Q: What does r2SCAN+rVV10 give for a V3S (110) [I-42m]/Ga2AsP (100) [P-4m2] [zincblende (110)] stack?
A: The shortest distance across is 2.33 Å and the interface dipole is -0.62 eV.

Q: What does r2SCAN with HSE06 band edges give for a vacant nitrogen site in wurtsalt ZnZrN2 (Wyckoff position 1c at (2/3, 1/3, 0.19)) (remark: further charges may be stable)?
A: The emission width at 300 K (electron capture at charge +2) is 0.46 eV.

Task: estimate the r²SCAN result for Zn4P6N12S [I-43m].
Answer: strongest infrared line 1028 cm-1, strongest infrared line's intensity 12710 km/mol, total infrared intensity 27323 km/mol and highest polar longitudinal frequency 1151 cm-1

Task: estimate the r²SCAN result for AgTeO4 [P2_1/c] (temperature: 300 K).
Answer: median free path (heat carriers) 53 nm, median speed (heat carriers) 2.8 km/s and median lifetime (heat carriers) 18 ps